Simulation summary

Q: What does r²SCAN give for Zr2CuAg (Pmma)?
A: The electronic DOS at the Fermi energy is 0.58 per eV per atom.

Task: estimate the r²SCAN result for Al₂Cu₂Ni₂TiZr (P4̄m2).
Answer: electronic DOS at the Fermi energy 0.45 per eV per atom

Q: What does r²SCAN give for Sc2AuSe (Cmcm)?
A: The electronic DOS at the Fermi energy is 0.46 per eV per atom.

Q: What does r²SCAN give for Pd₂RuCoLa₈ (P2/m)?
A: The electronic DOS at the Fermi energy is 1.05 per eV per atom.

Task: estimate the r²SCAN result for Pt₂MoTi₅ (I4/mmm).
Answer: electronic DOS at the Fermi energy 0.60 per eV per atom

Q: What does r²SCAN give for AgMg₃Sr₄ (P4/mmm)?
A: The electronic DOS at the Fermi energy is 0.81 per eV per atom.

Q: What does r²SCAN give for InNi₂Si (P6₃/mmc)?
A: The electronic DOS at the Fermi energy is 0.26 per eV per atom.

Q: What does r2SCAN+rVV10 give for La₆P₂TeS₃ (C2/m)?
A: The electronic DOS at the Fermi energy is 0.40 per eV per atom.

Task: estimate the r²SCAN result for GdYAgIn (F-43m).
Answer: electronic DOS at the Fermi energy 0.50 per eV per atom

Q: What does r²SCAN give for Ni₅HfAs (P4/mmm)?
A: The electronic DOS at the Fermi energy is 0.54 per eV per atom.

Task: estimate the r²SCAN result for Au₂Sr₃Ge₂ (C2/m).
Answer: electronic DOS at the Fermi energy 0.43 per eV per atom

Task: estimate the r²SCAN result for Zr₅Sb (Cmmm).
Answer: electronic DOS at the Fermi energy 1.13 per eV per atom

Task: estimate the r²SCAN result for Au₆CaSr₅ (Immm).
Answer: electronic DOS at the Fermi energy 0.68 per eV per atom

Task: estimate the r²SCAN result for In₄Pt₁₃Sc₆ (Im3̄m).
Answer: electronic DOS at the Fermi energy 0.53 per eV per atom

Q: What does r²SCAN give for In₃Zr₂Mg₃ (Pmmm)?
A: The electronic DOS at the Fermi energy is 0.37 per eV per atom.

Task: estimate the r²SCAN result for FeMnHf₂ (Fm3̄m).
Answer: electronic DOS at the Fermi energy 1.03 per eV per atom

Task: estimate the r2SCAN+rVV10 result for SnSrTe₃ (Pnma).
Answer: electronic DOS at the Fermi energy 0.28 per eV per atom

Task: estimate the r²SCAN result for Pt₃Pd₃Ti₂ (P6₃/mmc).
Answer: electronic DOS at the Fermi energy 0.23 per eV per atom

Task: estimate the r²SCAN result for Y₅Ca (Cm).
Answer: electronic DOS at the Fermi energy 0.86 per eV per atom

Task: estimate the r²SCAN result for Ga₃CoCa (C2/m).
Answer: electronic DOS at the Fermi energy 0.30 per eV per atom

Task: estimate the r²SCAN result for AlTa₃B₄ (Pmmm).
Answer: electronic DOS at the Fermi energy 0.44 per eV per atom

Q: What does r²SCAN give for Cu₂CoSc₅ (Pbam)?
A: The electronic DOS at the Fermi energy is 0.79 per eV per atom.

Task: estimate the r²SCAN result for Pd₂BiO₄ (I4₁/a).
Answer: electronic DOS at the Fermi energy 0.56 per eV per atom

Q: What does r²SCAN give for AlCo₆Mn₅ (Cmmm)?
A: The electronic DOS at the Fermi energy is 0.58 per eV per atom.

Q: What does r²SCAN give for PdHf₂H₂ (I4/mmm)?
A: The electronic DOS at the Fermi energy is 0.71 per eV per atom.

Q: What does r²SCAN give for Ti4MoBi (C2/m)?
A: The electronic DOS at the Fermi energy is 0.54 per eV per atom.

Q: What does r²SCAN give for Mn₃Zr (P1)?
A: The electronic DOS at the Fermi energy is 0.79 per eV per atom.

Task: estimate the r²SCAN result for In₂ZnRh₂Mg₅ (P4/mbm).
Answer: electronic DOS at the Fermi energy 0.41 per eV per atom

Task: estimate the r²SCAN result for Rh₄Mg₃Ge (I4/mmm).
Answer: electronic DOS at the Fermi energy 0.31 per eV per atom

Q: What does r2SCAN+rVV10 give for La2BiN (P4/nmm)?
A: The electronic DOS at the Fermi energy is 0.063 per eV per atom.

Task: estimate the r²SCAN result for La₅N₄F (Immm).
Answer: electronic DOS at the Fermi energy 0.25 per eV per atom

Q: What does r²SCAN give for Al₂Ga₃Sr₃ (Cmcm)?
A: The electronic DOS at the Fermi energy is 0.30 per eV per atom.